Calculated properties

| crystal | symmetry | case | functional | remark | mean density of states in a window of roughly ±0.4 eV centred on E_F [states/eV per atom] |
|---|---|---|---|---|---|
| PdCuTe4 | P2/m, No. 10 | neutral H interstitial, 24-atom supercell | DFT-PBEsol | doubtful: this method may have relaxed the cell to another structure than the given one | 0.521 |